Computed values

1. C24H32Cl2N8O2Pt (space group P-1): r²SCAN+rVV10 electron DOS mass m_de 3.5 m₀, CB effective density of states at 300 K 1.7e+20 cm^-3, E_CB2 − E_CB1 0.28 eV, effective mass (holes) 16 m₀, valence-band density-of-states effective mass 8.3 m₀, effective density of states for holes at T = 300 K 6e+20 cm^-3